indium monophosphide [P4_2/mnm] by optB88-vdW => cell volume V 222.4 Å³, number of formula units Z 4
CrTaN2 [Imm2] by PW91 => unit cell volume (8 atoms) 77.97 Å³
MnGa2Te3S [P1] by r2SCAN+rVV10 => conventional cell volume (Z = 1) 200.4 Å³
HfTi3 [P4/mmm] by DFT (r2SCAN) => unit-cell volume 74.46 Å³, number of atoms in the cell 4
Ta4Mo3PtC6 [P-6m2] by DFT (r2SCAN) => unit-cell volume 163.1 Å³, number of formula units Z 1
Ga2CuLiSeS3 [Cm] by r2SCAN+D3(BJ)-ATM => volume of the conventional unit cell (Z = 2) 312.6 Å³
PbCdCu2S3Te [Cm] by PET-OMat-S (machine-learned potential) => unit cell volume (16 atoms) 394.7 Å³, volume per atom 24.67 Å³
NiTi2HfSi4 [Pm] by PET-OMat-S (machine-learned potential) => unit cell volume 119.0 Å³, number of atoms in the cell 8
B1 magnesium selenide by DFT (r2SCAN) => unit-cell volume (Z = 4) 163.1 Å³, volume per atom 20.39 Å³
Mn5Se8 [C2/m] by DFT-PBE => unit cell volume (26 atoms) 552.9 Å³
Mn2Ge [P63/mmc] by DFT-PBEsol => cell volume V 72.79 Å³, number of atoms in the cell 6, volume per atom 12.13 Å³
TiNbSbO6 [P-1] by DFT (r2SCAN) => conventional cell volume 221.9 Å³, number of atoms in the cell 18